With rev-vdW-DF2, we obtain for Ta2SnTe3S3 (space group Cm) a cell volume V (18 atoms) of 446.1 Å³.
Calculations on N$_{3}$Sc$_{2}$Y (space group I4/mmm) with DFT (PBEsol) yield a cell volume V of 147.5 Å³, a number of formula units Z of 2 and a volume per atom of 12.29 Å³.